Simulation summary

Compound  Symmetry  Theory  Result
La2NiGaO6  P21/c  r2SCAN+U  mean atomic spin moment of nickel including its induced spin density 1 μB
Ti5CrFe4  P4/mmm  DFT-r2SCAN  mean atomic spin moment of chromium including its induced spin density 1.45 μB
orthorhombic PdAgF5  Immm, orthorhombic  DFT-r2SCAN  mean atomic spin moment of silver including its induced spin density 0.35 μB
PbMgCoF6  P-31c  r2SCAN+U  mean atomic spin moment of cobalt including its induced spin density 3 μB
Cs2MnSiSe4  Fddd  r2SCAN+rVV10  mean atomic spin moment of manganese including its induced spin density 5 μB
troilite iron(II) sulfide  -  DFT-r2SCAN  mean atomic spin moment of iron including its induced spin density 3.52 μB
rhombohedral Cr2MnZnO6  R3, rhombohedral  r2SCAN+U  mean atomic spin moment of manganese including its induced spin density 3 μB
Ba2MnTeO6  Fm-3m  DFT-r2SCAN  mean atomic spin moment of manganese including its induced spin density 4.94 μB
double perovskite IrCaSr2O6  -  DFT-r2SCAN  mean atomic spin moment of iridium including its induced spin density 2.86 μB
ammineite (CuN2H6Cl2)  -  r2SCAN+U+rVV10  mean atomic spin moment of copper including its induced spin density 1 μB
GaCrMoO6  P42nm  r2SCAN+U  mean atomic spin moment of chromium including its induced spin density 3 μB
Sr2IrO4  I4/mmm  DFT-r2SCAN  mean atomic spin moment of iridium including its induced spin density 0.91 μB
Ag3OsBr8  C222  DFT-r2SCAN  mean atomic spin moment of osmium including its induced spin density 2.44 μB
C7H11MnN5O7  P-1  r2SCAN+rVV10  mean atomic spin moment of manganese including its induced spin density 5 μB
trigonal InMnCsCl6  P312, trigonal  r2SCAN+U+rVV10  mean atomic spin moment of manganese including its induced spin density 5 μB
trigonal magnesium thiochromite  P-3m1, trigonal  r2SCAN+rVV10  mean atomic spin moment of chromium including its induced spin density 3 μB
Ca2LuRuO6  P21/c  DFT-r2SCAN  mean atomic spin moment of ruthenium including its induced spin density 2.93 μB
Ca3MgMnO6  R-3c  r2SCAN+U  mean atomic spin moment of manganese including its induced spin density 3 μB
InCrO4  Cmcm  r2SCAN+U  mean atomic spin moment of chromium including its induced spin density 1 μB
C22H28MnN6O10S2  P-1  r2SCAN+rVV10  mean atomic spin moment of manganese including its induced spin density 5 μB
KCuCl2F  I4/mcm  r2SCAN+U  mean atomic spin moment of copper including its induced spin density 1 μB
orthorhombic AgFr2F4  Cmce, orthorhombic  DFT-r2SCAN  mean atomic spin moment of silver including its induced spin density 1 μB
monoclinic AgMnSe2O8  C2/m, monoclinic  DFT-r2SCAN  mean atomic spin moment of manganese including its induced spin density 4 μB
Ag2ZnF6  P21/c  DFT-r2SCAN  mean atomic spin moment of silver including its induced spin density 1 μB
monoclinic VIrCaO6  C2/c, monoclinic  DFT-r2SCAN  mean atomic spin moment of iridium including its induced spin density 2 μB
Mg14CoMnO16  Pmmm  DFT-r2SCAN  mean atomic spin moment of cobalt including its induced spin density 2.89 μB; mean atomic spin moment of manganese including its induced spin density 4.9 μB
double perovskite IrCoLa2O6  -  r2SCAN+U  mean atomic spin moment of cobalt including its induced spin density 3 μB; mean atomic spin moment of iridium including its induced spin density 1 μB
rhombohedral MnMg2BiO6  R3, rhombohedral  DFT-r2SCAN  mean atomic spin moment of manganese including its induced spin density 1.99 μB
trigonal NiAg2Rb3F9  P-3m1, trigonal  DFT-r2SCAN  mean atomic spin moment of silver including its induced spin density 0.78 μB; mean atomic spin moment of nickel including its induced spin density 1.56 μB
orthorhombic CuIrNi2  Cmmm, orthorhombic  DFT-r2SCAN  mean atomic spin moment of nickel including its induced spin density 0.48 μB; mean atomic spin moment of iridium including its induced spin density 0.36 μB
orthorhombic cesium chromium triiodide  Pbcn, orthorhombic  r2SCAN+U+rVV10  mean atomic spin moment of chromium including its induced spin density 4 μB